DFT results

formula	case	functional	remark	result	experimental value
Cu(111) on CaF2(110) (fluorite structure)	-	r2SCAN+rVV10	this method failed a lab check: a work of adhesion's change between two substrates	work of separation (WoS) 0.51 J/m2; work of adhesion (limited to the metal's work of cohesion) 0.51 J/m2; contact angle 136 degrees	Cu on CaF2: work of adhesion 0.3 J/m² (1593 K, liquid metal, in helium, contact angle)
substitutional As on the Si site at the PtSi(110)/Si(111) interface	1.3 x 10^14 cm^-2	r2SCAN	a nearly equal site gives another shift; the Fermi level reaches a band edge; an idealized interface; this method failed its lab check	electron barrier height 0.03 eV; p-type Schottky barrier height 0.74 eV	-